Cu2SrSe2 (space group P-3m1, no. 164) was studied in hybrid DFT (HSE06), where its unit cell volume equals 107.4 Å³, its number of formula units Z equals 1 and its volume per atom equals 21.48 Å³.
Within PET-OMat-S (machine-learned potential), yttrium orthotantalate (space group P-4m2, no. 115) is found to have a unit cell volume (6 atoms) of 69.98 Å³ and a volume per atom of 11.66 Å³.
Mn3Pt4Ga (space group I4/mmm, no. 139) was studied in DFT (r2SCAN), where its unit cell volume (Z = 2) equals 235.8 Å³ and its volume per atom equals 14.74 Å³.
AuSbTe (space group C2/m, no. 12) was studied in DFT (PBEsol), where its unit cell volume equals 332.1 Å³, its number of formula units Z equals 4 and its volume per atom equals 27.67 Å³.
Fe6BP (space group P21/m, no. 11) was studied in DFT (r2SCAN), where its unit cell volume equals 173.3 Å³ and its number of atoms in the cell equals 16.
Within SevenNet-l3i5 (machine-learned potential), Ba2Ag2CoO2Se2 (space group I4/mmm, no. 139) is found to have a unit cell volume (18 atoms) of 370.0 Å³ and a volume per atom of 20.56 Å³.
Within DFT (PBEsol), Ti3NbAl12 (space group Im-3m, no. 229) is found to have a unit cell volume of 495.8 Å³ and a number of atoms in the cell of 32.
Within PET-OMat-S (machine-learned potential), germanium(IV) oxide (space group P63/mmc, no. 194) is found to have a unit cell volume of 254.8 Å³, a number of atoms in the cell of 12 and a volume per atom of 21.23 Å³.
Sc3CNCl2 (space group R3m, no. 160) was studied in r2SCAN+rVV10, where its unit cell volume (hexagonal axes, 21 atoms) equals 334.9 Å³ and its volume per atom equals 15.95 Å³.
Sc2InN3 (space group I4/mmm, no. 139) was studied in PBE+rVV10L, where its unit cell volume equals 143.6 Å³ and its number of formula units Z equals 2.
Within DFT (r2SCAN), BaZn(BO3)F (space group P-6, no. 174) is found to have a unit cell volume (Z = 1) of 95.27 Å³.
LaAgTe2 (space group P-421m, no. 113) was studied in r2SCANh, where its unit cell volume (Z = 2) equals 269.8 Å³.